Simulation summary

1. CaFeGeSb2(PO4)6 (R3, No. 146): r2SCAN+U (remark: the magnetic order is undecided) net magnetic moment 4.00 μB/formula unit
2. GeAs2Te4 (Cm, No. 8): r2SCAN+rVV10 net magnetic moment 0.00 μB/formula unit
3. CaCrOS (Cmc2_1, No. 36): r2SCAN net magnetic moment 0.00 μB/formula unit
4. Cs2NiSb2 (Immm): r2SCAN (remark: the magnetic order is undecided) net magnetic moment 0.00 μB/formula unit
5. NiUSe3 (Pnma, No. 62): r2SCAN net magnetic moment 2.0 μB/formula unit
6. HfTaRe (Imma, No. 74): r2SCAN net magnetic moment 0.00 μB/formula unit
7. magnesium dithiocyanate (Mg(SCN)2) (Pnnm, No. 58): r2SCAN net magnetic moment 0.00 μB/formula unit
8. BaMgGeO4 (P6_3, No. 173): r2SCAN net magnetic moment 0.00 μB/formula unit
9. Y2CoCrO6 (R-3): PBEsol+U+SOC (remark: another spin order may be lower) net magnetic moment 3.0 μB/formula unit
10. Ca3FeNb2O9 (P-3m1, No. 164): MS0 (remark: another spin order may be lower) net magnetic moment 2.21 μB/formula unit
11. NaMgSiAs4P (I-4, No. 82): r2SCAN net magnetic moment 0.00 μB/formula unit
12. CrFePt6 (P4/mmm, No. 123): LDA (remark: other calculations of this phase find no net moment) net magnetic moment 6.54 μB/formula unit
13. La3SnSb (Cmmm): r2SCAN+rVV10 net magnetic moment 0.00 μB/formula unit
14. CoPd4Al2 (Pnma, No. 62): PBE (remark: another spin order may be lower) net magnetic moment 1.7 μB/formula unit
15. titanium tritelluride (TiTe3) (P2_1/m, No. 11): r2SCAN+rVV10 net magnetic moment 0.00 μB/formula unit
16. L21 FeCo2In: LDA net magnetic moment 5.05 μB/formula unit
17. EuFe2Si2 (I4/mmm, No. 139): PBEsol (remark: doubtful; other calculations of this phase find no net moment) net magnetic moment 5.83 μB/formula unit
18. InTi4N3 (R-3m, No. 166): r2SCAN net magnetic moment 0.00 μB/formula unit
19. Fe3Ni3Ga2 (Fmmm, No. 69): r2SCAN (remark: another spin order may be lower) net magnetic moment 9.57 μB/formula unit
20. BaMnSe3 (P2_1/m, No. 11): r2SCAN+rVV10 net magnetic moment 3.0 μB/formula unit
21. LiN (Pnma, No. 62): r2SCAN net magnetic moment 0.00 μB/formula unit
22. LaNiAs (P-6m2): PBE net magnetic moment 0.00 μB/formula unit
23. FePtNi10 (C2/m, No. 12): r2SCAN (remark: another spin order may be lower) net magnetic moment 10.87 μB/formula unit
24. TiBi2 (Fddd, No. 70): r2SCAN net magnetic moment 0.00 μB/formula unit
25. ZnHfN (P3): r2SCAN net magnetic moment 0.00 μB/formula unit
26. Pt3Zn5Sn2 (P-3m1): r2SCAN net magnetic moment 0.00 μB/formula unit
27. CoO2 (R-3m): MS-B86bl (remark: other calculations of this phase find no net moment) net magnetic moment 1.00 μB/formula unit
28. α-nickel monosulfide (P6_3/mmc, No. 194): r2SCAN net magnetic moment 0.00 μB/formula unit
29. LuAgS2 (I4_1md, No. 109): HSE06 net magnetic moment 0.00 μB/formula unit
30. MoZn4 (Im-3m, No. 229): PBEsol (remark: another spin order may be lower) net magnetic moment 1.69 μB/formula unit
31. Ru2VGa (Fm-3m, No. 225): r2SCAN net magnetic moment 0.00 μB/formula unit
32. Be2Ge2AsP3 (C2, No. 5): r2SCAN net magnetic moment 0.00 μB/formula unit